Calculated properties

Calculations on rhombohedral CsK₂CeCl₆ (cesium potassium cerium chloride) in R3 with PBE0 yield a volume of the conventional unit cell (hexagonal axes) of 1141 Å³ and a number of atoms in the cell of 30. With HSE06, we obtain for cubic AlVO₄ (aluminum vanadium oxide) in F-43m a unit cell volume (24 atoms) of 498.7 Å³. Calculations on trigonal Ir₇GeSi in P3m1 with PBE yield a cell volume V of 137.9 Å³, a number of atoms in the cell of 9 and a volume per atom of 15.32 Å³. Calculations on SrTiP2O8 in C2/c with PBEsol yield a cell volume of 626.4 Å³, a number of atoms in the cell of 48 and a volume per atom of 13.05 Å³. With r²SCAN+SOC, we obtain for tetragonal HfGeSe in P4/nmm a unit cell volume (6 atoms) of 112.9 Å³. With PBE, we obtain for hexagonal Cs₂SrSn₄ intermetallic in P6₃mc a conventional cell volume (14 atoms) of 570.9 Å³ and a volume per atom of 40.78 Å³. Calculations on rhombohedral Al₃Ga₄As₇ (aluminum gallium arsenide) in R3m with PET-MAD-S 1.6 (machine-learned potential) yield a unit-cell volume (hexagonal axes) of 959.8 Å³ and a number of atoms in the cell of 42. With HSE06+D3, we obtain for tetragonal CuInGeSe₄ in I-4 a unit cell volume (Z = 2) of 340.8 Å³. With r²SCANh, we obtain for rhombohedral KRhS₂ (potassium rhodium sulfide) in R-3m a unit cell volume (hexagonal axes) of 238.0 Å³ and a number of atoms in the cell of 12. With rVV10, we obtain for 1T-VSe2 in P-3m1 a cell volume (3 atoms) of 62.35 Å³. With PBEsol, we obtain for tetragonal MgCoPd₂B (magnesium cobalt palladium boride) in P4/mmm a volume of the conventional unit cell (Z = 1) of 64.70 Å³. With PET-OMAD-S (machine-learned potential), we obtain for monoclinic Pb₄Te₂SeS in Cm a unit cell volume of 474.1 Å³ and a number of formula units Z of 2. With PBE, we obtain for cubic perovskite CaTiO₃ a volume of the unit cell (Z = 1) of 58.58 Å³ and a volume per atom of 11.72 Å³. Calculations on rhombohedral InBNAs in R3m with PBEsol yield a cell volume (hexagonal axes) of 177.8 Å³ and a number of formula units Z of 3. Calculations on trigonal AlYO₃ (aluminum yttrium oxide) in P3m1 with MS2 yield a volume of the unit cell (5 atoms) of 60.04 Å³. Calculations on orthorhombic TaAlRu₃ intermetallic in Cmcm with OFR2 yield a conventional cell volume (Z = 4) of 286.5 Å³ and a volume per atom of 14.33 Å³. Calculations on tetragonal MnRu₂Al intermetallic in I4/mmm with PET-OMat-S (machine-learned potential) yield a unit cell volume (Z = 2) of 105.9 Å³. With r2SCAN, we obtain for rhombohedral La₂Ir₃Ga intermetallic in R-3m a cell volume V (hexagonal axes) of 344.7 Å³ and a number of atoms in the cell of 18. Calculations on BaIr2Cu in R3m with r2SCAN yield a cell volume (hexagonal axes) of 272.9 Å³ and a number of formula units Z of 3. With r2SCAN, we obtain for orthorhombic Mg₂Cd₃ZnSe₆ (magnesium cadmium zinc selenide) in C222 a unit-cell volume of 645.3 Å³ and a number of atoms in the cell of 24. With r2SCAN, we obtain for Ti6O in P-31m a volume of the unit cell (Z = 1) of 106.6 Å³. With PBEsol, we obtain for Sc4In3Te in Cmmm a conventional cell volume (16 atoms) of 386.2 Å³. With vdW-DF-C09, we obtain for alpha-AuO₂F₆ a cell volume (9 atoms) of 112.8 Å³. With r²SCAN+SOC, we obtain for Sc3Cu2Hg in P4/mmm a unit cell volume of 110.0 Å³ and a number of atoms in the cell of 6. With PET-OMAD-S (machine-learned potential), we obtain for trigonal Sr₃Se₂Te in P-3m1 a volume of the conventional unit cell of 190.2 Å³ and a number of formula units Z of 1. With r2SCAN, we obtain for orthorhombic LiCaMg₃Ge₃ (lithium calcium magnesium germanide) in Pmm2 a volume of the unit cell (Z = 1) of 170.2 Å³. With LDA, we obtain for tetragonal GaAlP₂ (gallium aluminum phosphide) in P-4m2 a volume of the conventional unit cell of 79.47 Å³ and a number of formula units Z of 1. With HSE06, we obtain for V2H in C222 a unit cell volume (Z = 2) of 57.03 Å³. With PBE, we obtain for Li2BC3 in P6/mmm a cell volume (12 atoms) of 86.28 Å³. With PBEsol, we obtain for cubic Fe in Fm-3m (remark: doubtful) a conventional cell volume (4 atoms) of 39.40 Å³. Calculations on trigonal Cd₂SeTe in P3m1 with MACE-MPA-0 (machine-learned potential) yield a volume of the conventional unit cell of 134.0 Å³ and a number of atoms in the cell of 4. Calculations on 4H-Cu with vdW-DF2 yield a unit cell volume of 51.90 Å³ and a number of atoms in the cell of 4.